DFT results

1. ZrMoO5 (Pnma): r2SCAN+rVV10 net magnetic moment 0.00 μB/formula unit
2. MnFePd3Pt3 (P2/m): DFT (PBEsol) (remark: another spin order may be lower) net magnetic moment 8.62 μB/formula unit
3. Fe5Co2Pt2Mn (P4/mmm): DFT (PBEsol) (remark: another spin order may be lower) net magnetic moment 17.02 μB/formula unit
4. Tl3Mo10O30 (C2/m): r2SCAN+U net magnetic moment 1.00 μB/formula unit
5. Mn2NiCuAl2 (C2/m): DFT (r2SCAN) net magnetic moment 0.00 μB/formula unit
6. CoPd (R-3m): DFT (PBE) net magnetic moment 2.13 μB/formula unit
7. Rh4CoPtAl6 (P4/mmm): DFT (PBEsol) net magnetic moment 0.17 μB/formula unit
8. Ti5NiN (C2/m): DFT (r2SCAN) (remark: the magnetic order is undecided) net magnetic moment 0.34 μB/formula unit
9. TaVMoS6 (P3m1): mBEEF (remark: another spin order may be lower) net magnetic moment 1.00 μB/formula unit
10. HgBr2 (R-3m): DFT (r2SCAN) net magnetic moment 0.00 μB/formula unit
11. YPtBi (F-43m): DFT (r2SCAN) net magnetic moment 0.00 μB/formula unit
12. Ta2Se (P4/nmm): vdW-DF-cx net magnetic moment 0.00 μB/formula unit
13. NaSb(BF4)F3 (P1): DFT (PBE) net magnetic moment 0.00 μB/formula unit
14. NbCoZn (P-62m): DFT (r2SCAN) net magnetic moment 0.10 μB/formula unit
15. MnSiO3 (P2_1/c): r2SCAN+U net magnetic moment 0.00 μB/formula unit
16. La3Co2Cu4 (C2/m): DFT (r2SCAN) net magnetic moment 0.00 μB/formula unit
17. TiNb2B2 (P4/mbm): DFT (PBE) net magnetic moment 0.00 μB/formula unit
18. Ba4CoCuO6 (C2/m): DFT-LDA (remark: another spin order may be lower) net magnetic moment 2.01 μB/formula unit
19. Co2AlSi (Fm-3m): hybrid DFT (HSE06) net magnetic moment 1.39 μB/formula unit
20. Y2Mg3 (I4/mmm): DFT (r2SCAN) net magnetic moment 0.00 μB/formula unit
21. Na3VH6 (R-3): DFT (PBEsol) (remark: another spin order may be lower) net magnetic moment 2.0 μB/formula unit
22. PtFe (Pm-3m): DFT-LDA (remark: not the ground state) net magnetic moment 3.28 μB/formula unit
23. MnFe2Ni9 (P-3m1): DFT (r2SCAN) net magnetic moment 16.05 μB/formula unit
24. Ac6P5 (C2/m): DFT (r2SCAN) (remark: the magnetic order is undecided) net magnetic moment 0.93 μB/formula unit
25. Sr4CoFeN4 (Pnma): DFT (r2SCAN) net magnetic moment 0.00 μB/formula unit
26. Cr(Se2O5)(HSeO3) (P2_1/c): r2SCAN+U net magnetic moment 0.00 μB/formula unit
27. Cs2Au2Bi (P-3m1): r2SCANh net magnetic moment 0.00 μB/formula unit
28. Hf2Nb3Ag (P4/mmm): DFT (r2SCAN) net magnetic moment 0.00 μB/formula unit
29. CaSi2S5 (I-42d): DFT (r2SCAN) net magnetic moment 0.00 μB/formula unit
30. TcC4N3 (R-3c): DFT (r2SCAN) net magnetic moment 0.00 μB/formula unit
31. SrCrAs (P4/nmm): DFT (r2SCAN) net magnetic moment 0.00 μB/formula unit
32. LiSc2AlSn2 (Immm): DFT (r2SCAN) net magnetic moment 0.00 μB/formula unit